Computed values

According to DFT-PBEsol, NiAs-type AlAs in P63/mmc has a formation energy of -0.26 eV per atom. Experimentally, AlAs (F-43m) has a formation enthalpy of -27.8 kcal/mol (298 K).
At the DFT (LDA) level, CsTl<sub>2</sub>InCl<sub>6</sub> in R3, #146 shows a formation energy of -1.41 eV per atom.
According to DFT-r2SCAN, NbRhSi in F-43m, #216 has a formation energy of -0.74 eV per atom.
According to r²SCAN+rVV10, CaAl<sub>2</sub> in P6/mmm, #191 has a formation energy of -0.28 eV per atom. Experimentally, CaAl2 (Fd-3m) has a formation enthalpy of -100 kJ/mol.
According to DFT-PBEsol, CsAlSi<sub>7</sub>Te<sub>12</sub> in P1, #1 has a formation energy of -0.14 eV per atom.
At the DFT-r2SCAN level, CaAg<sub>3</sub>Zn in I4mm, #107 shows a formation energy of -0.16 eV per atom.
According to DFT-PBEsol, Heusler Pd<sub>2</sub>HfGa has a formation energy of -0.76 eV per atom.
According to B3LYP, bismuth oxide iodate (BiO(IO<sub>3</sub>)) in Pca2<sub>1</sub>, #29 has a formation energy of -0.64 eV per atom.